{"formula": "Ba2TeSe2", "sg": "I4/mmm", "xc": "DFT (LDA)", "E_onset (α = 10 μm⁻¹) [eV]": 2.064, "R(589 nm) [%]": 33.67, "refractive index at 589 nm": 3.690, "imaginary refractive index (589 nm)": 0.505, "refractive index at 193 nm": 1.487, "imaginary refractive index (193 nm)": 1.718}
{"formula": "Hg3Mg2Se5", "sg": "I-4m2, no. 119", "xc": "DFT-r2SCAN", "E_onset (α = 10 μm⁻¹) [eV]": 2.108, "R(589 nm) [%]": 26.48, "refractive index at 589 nm": 3.040, "imaginary refractive index (589 nm)": 0.465, "refractive index at 193 nm": 2.159, "imaginary refractive index (193 nm)": 1.767}
{"formula": "Pd2SiS6", "sg": "C2/m, no. 12", "xc": "r2SCAN+D3(BJ)", "E_onset (α = 10 μm⁻¹) [eV]": 1.316, "R(589 nm) [%]": 48.31, "refractive index at 589 nm": 4.527, "imaginary refractive index (589 nm)": 2.117, "refractive index at 193 nm": 1.958, "imaginary refractive index (193 nm)": 0.956}
{"formula": "NbCuO3", "sg": "P21/c, no. 14", "case": "+2% (001) biaxial strain", "xc": "DFT-HSE06", "E_onset (α = 10 μm⁻¹) [eV]": 2.317, "R(589 nm) [%]": 28.91, "refractive index at 589 nm": 3.324, "imaginary refractive index (589 nm)": 0.083, "refractive index at 193 nm": 2.602, "imaginary refractive index (193 nm)": 1.266}
{"formula": "Ca6PtO8", "sg": "Fm-3m", "xc": "DFT-r2SCAN", "E_onset (α = 10 μm⁻¹) [eV]": 3.991, "R(589 nm) [%]": 12.52, "refractive index at 589 nm": 2.095, "imaginary refractive index (589 nm)": 0.000, "refractive index at 193 nm": 1.253, "imaginary refractive index (193 nm)": 1.030}
{"formula": "PdGeS3", "sg": "C2/m, no. 12", "xc": "r2SCAN+rVV10", "E_onset (α = 10 μm⁻¹) [eV]": 2.154, "R(589 nm) [%]": 32.66, "refractive index at 589 nm": 3.622, "imaginary refractive index (589 nm)": 0.389, "refractive index at 193 nm": 2.214, "imaginary refractive index (193 nm)": 1.493}
{"formula": "BiF3", "sg": "Cmcm, no. 63", "xc": "GW (G₀W₀@r2SCAN)", "E_onset (α = 10 μm⁻¹) [eV]": 7.588, "imaginary refractive index (589 nm)": 0.000}
{"formula": "Pb6S2SeTe3", "sg": "C2/m", "case": "+0.75% biaxial strain in the (001) plane", "xc": "DFT-r2SCAN", "E_onset (α = 10 μm⁻¹) [eV]": 1.635, "R(589 nm) [%]": 56.55, "refractive index at 589 nm": 6.405, "imaginary refractive index (589 nm)": 2.031, "refractive index at 193 nm": 0.880, "imaginary refractive index (193 nm)": 1.350}
{"formula": "Ta2LuYN4O2", "sg": "Fmm2, no. 42", "case": "in the unit cell of LaLuTa2N4O2", "xc": "LC-ωPBE", "E_onset (α = 10 μm⁻¹) [eV]": 6.900, "R(589 nm) [%]": 15.49, "refractive index at 589 nm": 2.298, "imaginary refractive index (589 nm)": 0.000, "refractive index at 193 nm": 2.852, "imaginary refractive index (193 nm)": 0.000}
{"formula": "ZnMgC", "sg": "P-43m, no. 215", "xc": "DFT-r2SCAN", "E_onset (α = 10 μm⁻¹) [eV]": 2.623, "R(589 nm) [%]": 29.35, "refractive index at 589 nm": 3.339, "imaginary refractive index (589 nm)": 0.279, "refractive index at 193 nm": 2.367, "imaginary refractive index (193 nm)": 2.337}
{"formula": "orthorhombic AlAgO2", "case": "+1% biaxial (001) strain at constant perpendicular cell length", "xc": "DFT-PBEsol", "E_onset (α = 10 μm⁻¹) [eV]": 3.535, "R(589 nm) [%]": 13.56, "refractive index at 589 nm": 2.149, "imaginary refractive index (589 nm)": 0.170, "refractive index at 193 nm": 2.096, "imaginary refractive index (193 nm)": 0.874}
{"formula": "BaCdBiH", "sg": "P4/nmm", "xc": "mTASK", "E_onset (α = 10 μm⁻¹) [eV]": 2.417, "R(589 nm) [%]": 32.78, "refractive index at 589 nm": 3.677, "imaginary refractive index (589 nm)": 0.079, "refractive index at 193 nm": 0.727, "imaginary refractive index (193 nm)": 1.710}